DFT results

* Nb2AlC MAX phase (P63/mmc): r2SCAN meta-GGA vibrational Helmholtz free energy at 50 K 59 meV/atom, vibrational Helmholtz free energy at 100 K 58 meV/atom, vibrational Helmholtz free energy at 200 K 48 meV/atom, vibrational Helmholtz free energy at 298 K 31 meV/atom, vibrational Helmholtz free energy at 600 K -61 meV/atom, vibrational Helmholtz free energy at 1000 K -239 meV/atom
* ZnInPS (R3m): r2SCAN meta-GGA vibrational Helmholtz free energy at 50 K 37 meV/atom, vibrational Helmholtz free energy at 100 K 33 meV/atom, vibrational Helmholtz free energy at 200 K 15 meV/atom, vibrational Helmholtz free energy at 298 K -13 meV/atom, vibrational Helmholtz free energy at 600 K -140 meV/atom, vibrational Helmholtz free energy at 1000 K -368 meV/atom
* Y2Zr2O7 (C2/m): r2SCAN meta-GGA vibrational Helmholtz free energy at 50 K 62 meV/atom, vibrational Helmholtz free energy at 100 K 60 meV/atom, vibrational Helmholtz free energy at 200 K 50 meV/atom, vibrational Helmholtz free energy at 298 K 32 meV/atom, vibrational Helmholtz free energy at 600 K -61 meV/atom, vibrational Helmholtz free energy at 1000 K -240 meV/atom
* Pd7Ga3 (C2/m): r2SCAN meta-GGA vibrational Helmholtz free energy at 50 K 25 meV/atom, vibrational Helmholtz free energy at 100 K 21 meV/atom, vibrational Helmholtz free energy at 200 K -1 meV/atom, vibrational Helmholtz free energy at 298 K -35 meV/atom, vibrational Helmholtz free energy at 600 K -181 meV/atom, vibrational Helmholtz free energy at 1000 K -435 meV/atom
* ScVO3 (R-3): r2SCAN+U vibrational Helmholtz free energy at 50 K 68 meV/atom, vibrational Helmholtz free energy at 100 K 67 meV/atom, vibrational Helmholtz free energy at 200 K 61 meV/atom, vibrational Helmholtz free energy at 298 K 48 meV/atom, vibrational Helmholtz free energy at 600 K -29 meV/atom, vibrational Helmholtz free energy at 1000 K -186 meV/atom
* Na2Ti2As2O (I4/mmm): r2SCAN meta-GGA vibrational Helmholtz free energy at 50 K 39 meV/atom, vibrational Helmholtz free energy at 100 K 36 meV/atom, vibrational Helmholtz free energy at 200 K 20 meV/atom, vibrational Helmholtz free energy at 298 K -5 meV/atom, vibrational Helmholtz free energy at 600 K -126 meV/atom, vibrational Helmholtz free energy at 1000 K -344 meV/atom
* Li6CuB4O10 (P-1): r2SCAN meta-GGA vibrational Helmholtz free energy at 50 K 101 meV/atom, vibrational Helmholtz free energy at 100 K 100 meV/atom, vibrational Helmholtz free energy at 200 K 94 meV/atom, vibrational Helmholtz free energy at 298 K 83 meV/atom, vibrational Helmholtz free energy at 600 K 18 meV/atom, vibrational Helmholtz free energy at 1000 K -118 meV/atom
* ZrNi2Al5 (I4/mmm): r2SCAN meta-GGA vibrational Helmholtz free energy at 50 K 45 meV/atom, vibrational Helmholtz free energy at 100 K 44 meV/atom, vibrational Helmholtz free energy at 200 K 33 meV/atom, vibrational Helmholtz free energy at 298 K 13 meV/atom, vibrational Helmholtz free energy at 600 K -91 meV/atom, vibrational Helmholtz free energy at 1000 K -286 meV/atom
* CoSb2O4 (P42/m): r2SCAN+U vibrational Helmholtz free energy at 50 K 58 meV/atom, vibrational Helmholtz free energy at 100 K 55 meV/atom, vibrational Helmholtz free energy at 200 K 42 meV/atom, vibrational Helmholtz free energy at 298 K 21 meV/atom, vibrational Helmholtz free energy at 600 K -80 meV/atom, vibrational Helmholtz free energy at 1000 K -272 meV/atom
* Cr3Si-type Mo3Si: r2SCAN meta-GGA vibrational Helmholtz free energy at 50 K 43 meV/atom, vibrational Helmholtz free energy at 100 K 41 meV/atom, vibrational Helmholtz free energy at 200 K 29 meV/atom, vibrational Helmholtz free energy at 298 K 8 meV/atom, vibrational Helmholtz free energy at 600 K -99 meV/atom, vibrational Helmholtz free energy at 1000 K -299 meV/atom
* LaIrGe (I41md): r2SCAN meta-GGA vibrational Helmholtz free energy at 50 K 21 meV/atom, vibrational Helmholtz free energy at 100 K 15 meV/atom, vibrational Helmholtz free energy at 200 K -12 meV/atom, vibrational Helmholtz free energy at 298 K -51 meV/atom, vibrational Helmholtz free energy at 600 K -213 meV/atom, vibrational Helmholtz free energy at 1000 K -488 meV/atom
* La2Cu2O2SeS (P4mm): r2SCAN meta-GGA vibrational Helmholtz free energy at 50 K 36 meV/atom, vibrational Helmholtz free energy at 100 K 31 meV/atom, vibrational Helmholtz free energy at 200 K 12 meV/atom, vibrational Helmholtz free energy at 298 K -18 meV/atom, vibrational Helmholtz free energy at 600 K -151 meV/atom, vibrational Helmholtz free energy at 1000 K -386 meV/atom
* CuPt3O8 (R-3m): r2SCAN+rVV10 vibrational Helmholtz free energy at 50 K 74 meV/atom, vibrational Helmholtz free energy at 100 K 73 meV/atom, vibrational Helmholtz free energy at 200 K 65 meV/atom, vibrational Helmholtz free energy at 298 K 51 meV/atom, vibrational Helmholtz free energy at 600 K -26 meV/atom, vibrational Helmholtz free energy at 1000 K -183 meV/atom
* Tl6SeI4 (P4/mnc): r2SCAN+rVV10 vibrational Helmholtz free energy at 50 K 6 meV/atom, vibrational Helmholtz free energy at 100 K -8 meV/atom, vibrational Helmholtz free energy at 200 K -53 meV/atom, vibrational Helmholtz free energy at 298 K -110 meV/atom, vibrational Helmholtz free energy at 600 K -331 meV/atom, vibrational Helmholtz free energy at 1000 K -684 meV/atom
* Eu2SiO3Cl2 (I4/m): r2SCAN meta-GGA vibrational Helmholtz free energy at 50 K 58 meV/atom, vibrational Helmholtz free energy at 100 K 54 meV/atom, vibrational Helmholtz free energy at 200 K 38 meV/atom, vibrational Helmholtz free energy at 298 K 13 meV/atom, vibrational Helmholtz free energy at 600 K -101 meV/atom, vibrational Helmholtz free energy at 1000 K -307 meV/atom
* Lu2O3 (Ia-3): r2SCAN meta-GGA vibrational Helmholtz free energy at 50 K 58 meV/atom, vibrational Helmholtz free energy at 100 K 56 meV/atom, vibrational Helmholtz free energy at 200 K 45 meV/atom, vibrational Helmholtz free energy at 298 K 26 meV/atom, vibrational Helmholtz free energy at 600 K -69 meV/atom, vibrational Helmholtz free energy at 1000 K -252 meV/atom
* PrTaO4 (P21/c): r2SCAN meta-GGA vibrational Helmholtz free energy at 50 K 63 meV/atom, vibrational Helmholtz free energy at 100 K 61 meV/atom, vibrational Helmholtz free energy at 200 K 51 meV/atom, vibrational Helmholtz free energy at 298 K 33 meV/atom, vibrational Helmholtz free energy at 600 K -60 meV/atom, vibrational Helmholtz free energy at 1000 K -238 meV/atom
* Ba2MgIrO6 (Fm-3m): r2SCAN meta-GGA vibrational Helmholtz free energy at 50 K 59 meV/atom, vibrational Helmholtz free energy at 100 K 57 meV/atom, vibrational Helmholtz free energy at 200 K 46 meV/atom, vibrational Helmholtz free energy at 298 K 27 meV/atom, vibrational Helmholtz free energy at 600 K -68 meV/atom, vibrational Helmholtz free energy at 1000 K -251 meV/atom
* pyrochlore Dy2Sn2O7: r2SCAN meta-GGA vibrational Helmholtz free energy at 50 K 64 meV/atom, vibrational Helmholtz free energy at 100 K 62 meV/atom, vibrational Helmholtz free energy at 200 K 52 meV/atom, vibrational Helmholtz free energy at 298 K 34 meV/atom, vibrational Helmholtz free energy at 600 K -57 meV/atom, vibrational Helmholtz free energy at 1000 K -233 meV/atom
* Gd3CuGeS7 (P63): r2SCAN meta-GGA vibrational Helmholtz free energy at 50 K 37 meV/atom, vibrational Helmholtz free energy at 100 K 33 meV/atom, vibrational Helmholtz free energy at 200 K 16 meV/atom, vibrational Helmholtz free energy at 298 K -11 meV/atom, vibrational Helmholtz free energy at 600 K -137 meV/atom, vibrational Helmholtz free energy at 1000 K -362 meV/atom
* Na2MnTe2 (Ibam): r2SCAN+rVV10 vibrational Helmholtz free energy at 50 K 21 meV/atom, vibrational Helmholtz free energy at 100 K 14 meV/atom, vibrational Helmholtz free energy at 200 K -13 meV/atom, vibrational Helmholtz free energy at 298 K -51 meV/atom, vibrational Helmholtz free energy at 600 K -213 meV/atom, vibrational Helmholtz free energy at 1000 K -488 meV/atom
* Cu2HgGeSe2S2 (C2): r2SCAN meta-GGA vibrational Helmholtz free energy at 50 K 29 meV/atom, vibrational Helmholtz free energy at 100 K 24 meV/atom, vibrational Helmholtz free energy at 200 K 1 meV/atom, vibrational Helmholtz free energy at 298 K -32 meV/atom, vibrational Helmholtz free energy at 600 K -177 meV/atom, vibrational Helmholtz free energy at 1000 K -429 meV/atom
* LuP3O9 (Cc): r2SCAN meta-GGA vibrational Helmholtz free energy at 50 K 97 meV/atom, vibrational Helmholtz free energy at 100 K 95 meV/atom, vibrational Helmholtz free energy at 200 K 87 meV/atom, vibrational Helmholtz free energy at 298 K 72 meV/atom, vibrational Helmholtz free energy at 600 K -4 meV/atom, vibrational Helmholtz free energy at 1000 K -154 meV/atom
* CsZnBP2O8 (P-1): r2SCAN meta-GGA vibrational Helmholtz free energy at 50 K 96 meV/atom, vibrational Helmholtz free energy at 100 K 93 meV/atom, vibrational Helmholtz free energy at 200 K 83 meV/atom, vibrational Helmholtz free energy at 298 K 67 meV/atom, vibrational Helmholtz free energy at 600 K -12 meV/atom, vibrational Helmholtz free energy at 1000 K -167 meV/atom
* Ba3CoSn2O9 (P-3m1): r2SCAN+U vibrational Helmholtz free energy at 50 K 52 meV/atom, vibrational Helmholtz free energy at 100 K 50 meV/atom, vibrational Helmholtz free energy at 200 K 38 meV/atom, vibrational Helmholtz free energy at 298 K 17 meV/atom, vibrational Helmholtz free energy at 600 K -86 meV/atom, vibrational Helmholtz free energy at 1000 K -280 meV/atom
* Rb2Zn3O4 (C2/c): r2SCAN meta-GGA vibrational Helmholtz free energy at 50 K 46 meV/atom, vibrational Helmholtz free energy at 100 K 43 meV/atom, vibrational Helmholtz free energy at 200 K 28 meV/atom, vibrational Helmholtz free energy at 298 K 3 meV/atom, vibrational Helmholtz free energy at 600 K -111 meV/atom, vibrational Helmholtz free energy at 1000 K -321 meV/atom
* Ca9Sn3N2 (P-3m1): r2SCAN meta-GGA vibrational Helmholtz free energy at 50 K 33 meV/atom, vibrational Helmholtz free energy at 100 K 29 meV/atom, vibrational Helmholtz free energy at 200 K 10 meV/atom, vibrational Helmholtz free energy at 298 K -20 meV/atom, vibrational Helmholtz free energy at 600 K -153 meV/atom, vibrational Helmholtz free energy at 1000 K -389 meV/atom
* Mg2CdSeS2 (Cmc21): r2SCAN+rVV10 vibrational Helmholtz free energy at 50 K 38 meV/atom, vibrational Helmholtz free energy at 100 K 34 meV/atom, vibrational Helmholtz free energy at 200 K 16 meV/atom, vibrational Helmholtz free energy at 298 K -11 meV/atom, vibrational Helmholtz free energy at 600 K -137 meV/atom, vibrational Helmholtz free energy at 1000 K -363 meV/atom
* BaCaCo2F8 (P-1): r2SCAN+U vibrational Helmholtz free energy at 50 K 44 meV/atom, vibrational Helmholtz free energy at 100 K 41 meV/atom, vibrational Helmholtz free energy at 200 K 27 meV/atom, vibrational Helmholtz free energy at 298 K 4 meV/atom, vibrational Helmholtz free energy at 600 K -109 meV/atom, vibrational Helmholtz free energy at 1000 K -317 meV/atom
* PN2H (P212121): r2SCAN meta-GGA vibrational Helmholtz free energy at 50 K 167 meV/atom, vibrational Helmholtz free energy at 100 K 167 meV/atom, vibrational Helmholtz free energy at 200 K 163 meV/atom, vibrational Helmholtz free energy at 298 K 156 meV/atom, vibrational Helmholtz free energy at 600 K 112 meV/atom, vibrational Helmholtz free energy at 1000 K 9 meV/atom
* Te3SeO8 (P-1): r2SCAN+rVV10 vibrational Helmholtz free energy at 50 K 62 meV/atom, vibrational Helmholtz free energy at 100 K 59 meV/atom, vibrational Helmholtz free energy at 200 K 47 meV/atom, vibrational Helmholtz free energy at 298 K 27 meV/atom, vibrational Helmholtz free energy at 600 K -72 meV/atom, vibrational Helmholtz free energy at 1000 K -259 meV/atom
* KHo(CO3)2 (C2/c): r2SCAN meta-GGA vibrational Helmholtz free energy at 50 K 98 meV/atom, vibrational Helmholtz free energy at 100 K 96 meV/atom, vibrational Helmholtz free energy at 200 K 85 meV/atom, vibrational Helmholtz free energy at 298 K 67 meV/atom, vibrational Helmholtz free energy at 600 K -18 meV/atom, vibrational Helmholtz free energy at 1000 K -180 meV/atom